| Crystal | Space group | Method | Mean distance from In to its 4 nearest neighbours [Å] | Mean distance from Ga to its 4 nearest neighbours [Å] |
|---|---|---|---|---|
| monoclinic InGa3TeSe2S | Cm | r2SCAN+D3(BJ) | 2.594 | 2.502 |